At the PET-MAD-S 1.6 (machine-learned potential) level, monoclinic Lu6Se5 (C2/m) shows a volume of the conventional unit cell (Z = 2) of 513.7 Å³.
According to DFT-r2SCAN, cubic Zr3TaC4 (Pm-3m) has a unit cell volume of 99.92 Å³ and a number of formula units Z of 1.